First-principles data

HfPdZnZr (P4mm) | DFT-r2SCAN | field gradient Vzz (Zn): 0.55 ×10²¹ V/m² | field gradient's asymmetry (Zn): 0.37 | quadrupole coupling size (Zn): 1.62 MHz | highest NQR line (Zn): 0.474 MHz
GeMn2Pt5 (Pbam) | DFT-r2SCAN | nearest neighbours (Pt–Ge): 2.57 Å | nearest neighbours (Mn–Pt): 2.69 Å
Cs3Np2OCl10 (I4/mmm) | r²SCAN+rVV10 | energy of formation: -2.37 eV/atom
Gd1.75Y0.25Ti2O7 (Fd-3m), random alloy | DFT-r2SCAN | mean nearest neighbour distances (Gd–O): 2.43 Å | mean nearest neighbour distances (Y–O): 2.41 Å
Ag2BeGeO4 (I-4) | DFT-r2SCAN | electron density of states mass: 0.33 m_e | effective density of conduction states at 300 K: 4.8e+18 per cm³ | distance to the next conduction band: 4.97 eV | hole mass: 3.5 m_e | hole density of states mass: 14 m_e | effective density of valence states at 300 K: 1.3e+21 per cm³
Al3CoNb2 (R-3m) | N12 | computed band gap: 0.00 eV
Ga4BAs4Sb (R3m) | DFT-r2SCAN | lowest optical phonon at the zone centre (negative if imaginary): 41.65 cm⁻¹
Li3PmSm2Te6 (C2/m) | r²SCAN+rVV10 | nearest neighbours (Li–Te): 3.04 Å | nearest neighbours (Sm–Te): 3.12 Å | nearest neighbours (Pm–Te): 3.14 Å
AlCuIr2 (P4/mmm) | DFT-r2SCAN | elastic constant C13: 203.7 GPa | elastic constant C33: 366.0 GPa | elastic constant C44: 153.4 GPa | Poisson's ratio (Hill average): 0.311 | longitudinal speed of sound in a polycrystal: 5.191 km/s | transverse speed of sound in a polycrystal: 2.719 km/s
Cs4(SH)2Se (I4/mmm) | r²SCAN with spin–orbit coupling | valence split off energy: 0.24 eV | valence spin splitting: 0.00 meV | valence spin splitting coefficient α: 0.00 eV Å | conduction spin splitting: 0.00 meV | conduction spin splitting coefficient α: 0.00 eV Å
Pt3Ni2CuAl6 (Cmmm), -2.25% biaxial strain in the (001) plane | LAK | density of states within about 0.4 eV of the Fermi level: 0.357 states/eV per atom
InGaAs2 (Fd-3m) | DFT-PBEsol | energy of formation: -0.04 eV/atom